We ran r2SCAN meta-GGA on orthorhombic Si2 Y6 Zn1 (Immm, #71) and found that its mean Bader charge (Y) is 1.08 e, its mean Bader charge (Zn) is -2.35 e and its mean Bader charge (Si) is -2.07 e.

We ran r2SCAN+U on triclinic Al2 Ge2 K1 Ni2 O12 Sb1 (P-1, #2) and found that its largest atomic moment is 1.70 μB, its magnetisation is 0.00 T and its lead of parallel spins over the best other order is -2 meV per magnetic atom.

We ran r2SCAN shifted to the HSE06 gap on tetragonal Ag1 As1 Cu2 S4 (I-42m, #121) and found that its refractive index at 589 nm (across c) is 3.79 and its refractive index at 589 nm (along c) is 4.14.

We ran r2SCAN+SOC on orthorhombic As2 Fr2 Ga2 O7 (Imm2, #44) and found that its valence spin splitting is 11 meV, its valence spin splitting coefficient α is 0.15 eV Å and its conduction spin splitting is 0.00 meV.

We ran r2SCAN meta-GGA on a 2D sheet of Mn2 S1 Se2 (2L, parallel, top-layer Se over bottom-layer S) and found that its net moment is 1.60 μB/atom.

When trigonal Br6 Ce1 Pb1 Tl1 (P-31c, #163) is calculated with r2SCAN+U, the site moments (Ce) is 1.01 μB.

We ran r2SCAN+rVV10 on aluminum antimonide (110) deposited on ZrCoBi(110) and found that its work of separation is 2.10 J/m², its shortest distance across is 2.55 Å and its interface dipole is 0.206 eV.

We ran r2SCAN meta-GGA on tetragonal Ag1 Ge1 Pt5 (P4/mmm, #123) and found that its states at the Fermi level is 0.67 per eV per atom.

When MgScS2 (R-3m) is calculated with r2SCAN meta-GGA, the unscreened plasma energy of free electrons is 4.00 eV, the least unscreened plasma energy over polarisations is 2.69 eV, the lowest plasmon is 1.93 eV, the width of clear window above plasmon is 0.00 eV, the sunlight absorbed by an opaque piece is 62 % and the daylight through a 10 nm film is 88 %.

When tetragonal Al2 Sr1 Te4 (I422, #97) is calculated with r2SCAN+rVV10, the highest phonon frequency is 371 cm-1, the mean phonon frequency is 148 cm-1, the Debye temperature of the mean phonon frequency is 283 K, the widest phonon gap is 112 cm-1, the zero point energy is 27.5 meV/atom and the isochoric specific heat at 298 K is 0.252 J/(g K).

We ran HSE12 on orthorhombic Ni2 Te1 (Cmcm, #63) ((010)-plane biaxial strain: +1.5%, cell clamped out of plane) and found that its theoretical band gap is 0.00 eV.

When CsTaAs2O8 (C2/m) (-0.5% biaxial strain in the (010) plane) is calculated with r2SCAN meta-GGA, the volume is 17.8 Å³/atom.